r2SCAN predicts that Ba2Ru7O18 in P-1 has a mean phonon frequency (Ba) of 90 cm-1, a mean phonon frequency (Ru) of 250 cm-1 and a mean phonon frequency (O) of 442 cm-1. r2SCAN predicts that LiSr3OsO6 in R-3c has a mean phonon frequency (Li) of 264 cm-1, a mean phonon frequency (Sr) of 149 cm-1, a mean phonon frequency (Os) of 192 cm-1 and a mean phonon frequency (O) of 390 cm-1.